Calculated properties

## WMoRhCu (Pmmm)
GAM results
volume: 14.5 Å³/atom

## Mo3N2 (Fddd, no. 70)
Meep, on r2SCAN results
wire-grid polarizer extinction ratio at 365 nm: 45.5 dB
optical transmission through the wire-grid polarizer (WGP) at 365 nm: 61 %